{"compound": "(110) ordered CdSe₀.₈₇₅S₀.₁₂₅ surface", "space_group": "F4̄3m", "method": "DFT (r2SCAN)", "specific surface energy [J/m2]": 0.37}
{"compound": "Ca-Cu compound CaCu", "space_group": "P2₁/m", "system": "(001) surface, Ca termination above Cu", "method": "DFT (r2SCAN)", "specific surface energy [J/m2]": 0.86}
{"compound": "Y₄InTe₃ (yttrium indium telluride)", "space_group": "Cmmm", "system": "(201) surface", "method": "r²SCAN+rVV10", "specific surface energy [J/m2]": 0.67}
{"compound": "Al6WO12", "space_group": "R-3", "system": "(0001) surface", "method": "DFT (r2SCAN)", "specific surface energy [J/m2]": 1.08}
{"compound": "Ba3HfSn2O9", "space_group": "P-3m1", "system": "(01-12) surface, ending in half a plane of O over BaSnO, 2 O and BaHfO", "method": "DFT (r2SCAN)", "specific surface energy [J/m2]": 1.30}
{"compound": "(001) Ba₇In₂Se₆F₈ surface", "space_group": "C2/m", "system": "a half layer of BaF₂ termination above Ba", "method": "DFT (r2SCAN)", "specific surface energy [J/m2]": 0.45}
{"compound": "Rb2LiRhBr6", "space_group": "P-3m1", "system": "(11-20) surface, 7.3 Å film", "method": "SevenNet-l3i5+D3(BJ) (machine-learned potential)", "specific surface energy [J/m2]": 0.23}
{"compound": "Co₂Al₂Ge (cobalt aluminum germanide)", "space_group": "P3̄m1", "system": "(101̄0) surface, no spin", "method": "DFT (r2SCAN)", "specific surface energy [J/m2]": 1.87}